DFT results

| Crystal | Symmetry | Functional | Remark | ⟨d⟩ from the Fe site to its 4 NNs [Å] |
|---|---|---|---|---|
| InFeI3 | C2/m, no. 12 | r2SCAN+rVV10 | doubtful: the result may have an error that comes from the set-up or the analysis | 2.576 |